When cubic lithium magnesium nitride (#216) is calculated with vdW-DF3-opt2, the volume of the unit cell is 122.9 Å³ and the number of formula units Z is 4.

When rhombohedral intermetallic SrAg3 (#166) is calculated with DFT (PBEsol), the volume of the unit cell (hexagonal axes, 12 atoms) is 289.6 Å³.

We ran r2SCAN+U on monoclinic Fe4OF7 (#8) and found that its unit cell volume (Z = 4) is 577.4 Å³.

When PbCdSe2 (P4/nmm) is calculated with r2SCAN meta-GGA, the unit-cell volume (Z = 2) is 211.8 Å³ and the volume per atom is 26.47 Å³.

When hexagonal WNb2C2Si (#194) is calculated with HSE06 hybrid DFT, the volume of the conventional unit cell (12 atoms) is 149.8 Å³ and the volume per atom is 12.48 Å³.

When WVSiGe3 (Cm) is calculated with PET-OMAD-S (machine-learned potential), the cell volume V is 169.9 Å³, the number of atoms in the cell is 12 and the volume per atom is 14.16 Å³.

When tetragonal ordered K0.5Na0.5MgBi (#99) is calculated with DFT (PBEsol), the cell volume V is 185.7 Å³, the number of atoms in the cell is 6 and the volume per atom is 30.95 Å³.

We ran r2SCAN meta-GGA on orthorhombic barium indium oxide (BaInO) (#57) and found that its volume of the unit cell (24 atoms) is 555.4 Å³ and its volume per atom is 23.14 Å³.

We ran DFT-LDA on tetragonal hafnium tantalum indium carbide (Hf2TaInC) (#123) and found that its unit-cell volume is 84.27 Å³ and its number of formula units Z is 1.

When tetragonal intermetallic MgTaNi2 (#123) is calculated with DFT (PBEsol), the unit cell volume (4 atoms) is 58.56 Å³ and the volume per atom is 14.64 Å³.

We ran r2SCAN meta-GGA on FrYO2 (P63/mmc) and found that its volume of the conventional unit cell (Z = 2) is 154.0 Å³.

We ran DFT (PBEsol) on orthorhombic intermetallic EuLaZnIn (#44) and found that its cell volume is 218.6 Å³ and its number of formula units Z is 2.

When ZnPtO2 (P42/mmc) is calculated with r2SCAN meta-GGA, the cell volume (Z = 4) is 199.4 Å³.

We ran DFT (PBEsol) on orthorhombic intermetallic LaCe2In2 (#44) and found that its unit cell volume (10 atoms) is 285.8 Å³.

When hexagonal hafnium copper silicide (Hf3Cu4Si2) (#189) is calculated with r2SCAN meta-GGA, the cell volume V (9 atoms) is 134.5 Å³.

When C10H10Au2Cl2N2S2 (P-1) is calculated with HSE06+D3, the cell volume V (Z = 2) is 771.3 Å³.